Task: estimate the r2SCAN result for Au1 Ba5 Ni1 (space group C2/c).
Answer: field gradient Vzz (Ni) -5.83 ×10²¹ V/m², field gradient's asymmetry (Ni) 0.27, quadrupole coupling size (Ni) 22.8 MHz and highest NQR line (Ni) 11.6 MHz

Task: estimate the r2SCAN result for Sb1 Se2 Sn1 (space group P2<sub>1</sub>/m) (-1.5% equibiaxial strain in (001)) (remark: doubtful).
Answer: longest distance from Sn to its first shell of neighbours 3.302 Å

Task: estimate the r2SCAN result for La2 Pd4 Sb3 Sn1 (space group P-4m2).
Answer: electrons per atom (filled shells, Sb 5p) 3.5 and band centre from the Fermi level (filled shells, Sb 5p) -3.50 eV

Q: What does r2SCAN give for B3 H4 Na3 O8 (space group Cc)?
A: The elastic constant (C46) is -2.9 GPa.

Q: What does r2SCAN give for substitutional Al on the Si site at the Ti(0001)/4H-SiC(0001) interface (areal density 3.05 × 10¹⁴ cm⁻²) (remark: the reference site may not be converged; a lone dopant may differ; an idealized interface; this method failed its lab check on Si and Ge)?
A: The segregation energy (from the interior of 4H-SiC) is -0.96 eV.

Q: What does r2SCAN give for orthorhombic ZnSnN<sub>2</sub> (space group Pna2<sub>1</sub>)?
A: The largest longitudinal e is 0.94 C/m², the largest longitudinal d is 5.0 pC/N, the largest shear d is 7.1 pC/N, the size of hydrostatic d is 0.1 pC/N, the largest longitudinal g is 40.2 mV m/N and the largest thickness coupling k2 is 2.6 %.

Q: What does r2SCAN-L give for Fe1 Sb1 Zn1 (space group P4/nmm)?
A: The density of states within about 0.2 eV of the Fermi level is 0.633 states/eV per atom.

Task: estimate the HSE06 + spin-orbit coupling result for a Ga<sub>0.375</sub>Al<sub>0.625</sub>As/Al<sub>0.75</sub>In<sub>0.25</sub>P heterostructure, (001) orientation, at the in-plane lattice constant of GaAs.
Answer: electron barrier from the first layer into the second -0.401 eV, hole barrier from the first layer into the second 0.496 eV, calculated first layer's gap 1.955 eV and calculated second layer's gap 2.049 eV

Q: What does r2SCAN give for Ga2 La5 (space group Ibam)?
A: The electrons per atom (filled shells, Ga 4p) is 2.1 and the band centre from the Fermi level (filled shells, Ga 4p) is -1.35 eV.

Q: What does r2SCAN give for Cu2 Hf3 Zn4 (space group C2/m)?
A: The absorption of a small sphere in water (400 to 700 nm) is 19 μm²/μm³ and the absorption of a small sphere in water (700 to 1350 nm) is 6.8 μm²/μm³.

Task: estimate the r2SCAN result for Ba2 O6 Rh1 Ti1 (space group Fm-3m).
Answer: formation energy -2.62 eV per atom

Task: estimate the r2SCAN result for Al1 B2 Mo2 Ru5 (space group P4/mbm).
Answer: elastic constant (C11) 518 GPa, elastic constant (C12) 185 GPa, elastic constant (C13) 160 GPa, elastic constant (C33) 592 GPa, elastic constant (C44) 195 GPa and elastic constant (C66) 181 GPa

Q: What does HSE06 give for a Ba1 P4 Te2(001) slab (space group Pnma) (top layer Te, then P, P, BaTe and 2 P, from the bulk band edges)?
A: The surface ionization energy is 5.29 eV.

Q: What does r2SCAN give for Y4C7 (space group P21/c)?
A: The elastic constant (C44) is 53.8 GPa, the elastic constant (C55) is 65.6 GPa, the elastic constant (C66) is 67.4 GPa, the elastic constant (C15) is 3.7 GPa, the elastic constant (C25) is 11.1 GPa and the elastic constant (C35) is -5.0 GPa.

Task: estimate the r2SCAN result for Al5 Co6 V1 (space group Cmmm).
Answer: log moment slope with log volume 2.40 and hydrostatic bulk modulus 183 GPa

Q: What does r2SCAN give for Ba1 Rh3 Si2 (space group Imma)?
A: The reflectance (450 nm) is 47 %, the reflectance (550 nm) is 49 %, the reflectance (633 nm) is 49 % and the reflectance (650 nm) is 49 %.

Q: What does r2SCAN+rVV10 give for C<sub>20</sub>H<sub>17</sub>F<sub>5</sub>N<sub>2</sub>O<sub>2</sub> (space group P1)?
A: The energy above hull is 336 meV/atom, the cohesive energy is 4.95 eV/atom and the density is 1.60 g/cm³.

Task: estimate the r2SCAN result for amorphous Hf-Al-O-N (cation ratio Hf:Al = 89:11, N/(N+O) = 0.05) (remark: a learned potential made the glass).
Answer: static dielectric constant 18.482

Q: What does r2SCAN give for Ba2 Cu1 O8 P2 (space group C2/m) (temperature: 600 K)?
A: The frequency below which heat is carried (50%) is 50 cm-1 and the frequency below which heat is carried (90%) is 286 cm-1.

Q: What does WC give for ordered Sn<sub>0.25</sub>Si<sub>0.75</sub> (space group Pmma)?
A: The density of states within about 0.2 eV of the Fermi level is 0.129 states/eV per atom.

Q: What does HSE06 give for Na2Si2O5 (space group Pbcn)?
A: The calculated band gap is 6.32 eV.

Q: What does PBEsol give for Mg5Y (space group P4/mmm)?
A: The density of states within about 0.2 eV of the Fermi level is 0.566 states/eV per atom.

Q: What does r2SCAN give for HfO2 (space group P21212)?
A: The nearest neighbours (Hf–O) is 2.00 Å.

Task: estimate the PBEsol result for C1 Si5 Y8 (space group I-4) (+2.4% biaxial strain parallel to (001), zero out-of-plane strain).
Answer: density of states within about 0.4 eV of the Fermi level 0.426 states/eV per atom, energy relative to the unstrained cell 15.09 meV/atom and mean in-plane stress, positive in tension 4.233 GPa

Task: estimate the r2SCAN result for BaVO2(PO4) (space group P21/c).
Answer: mean phonon frequency (Ba) 94 cm-1, mean phonon frequency (V) 367 cm-1, mean phonon frequency (P) 624 cm-1 and mean phonon frequency (O) 484 cm-1

Task: estimate the r2SCAN result for neutral Va<sub>La</sub> in La2 O7 Zr2 (space group Fd-3m) (in the lanthanum-rich limit).
Answer: formation energy 13.43 eV

Task: estimate the r2SCAN result for Br2 H12 Sr7 (space group P-6) (remark: signs depend on the cell's orientation).
Answer: Pockels coefficient (r11) -0.19 pm/V and Pockels coefficient (r22) -0.07 pm/V

Q: What does r2SCAN give for Y3Sc2InN6 (space group C2/m) (+2.4% uniaxial strain along [010])?
A: The lowest optical phonon at the zone centre (negative if imaginary) is -119.5 cm⁻¹.

Task: estimate the r2SCAN+rVV10 result for MnAt2 (space group P-3m1).
Answer: distance to the next valence band of its spin 0.00 eV

Task: estimate the r2SCAN result for Al2 Se1 Te4 (space group I4/m).
Answer: mean electron effective mass 0.47 electron masses

Q: What does r2SCAN+rVV10 give for a Nb<sub>3</sub>B<sub>4</sub> (001)/polar orthorhombic zirconia (100) junction?
A: The shortest distance across is 2.01 Å and the interface dipole is -0.55 eV.

Task: estimate the r2SCAN+rVV10 result for As3 Ga5 Ge1 Te1 (space group P1).
Answer: formation energy -0.34 eV per atom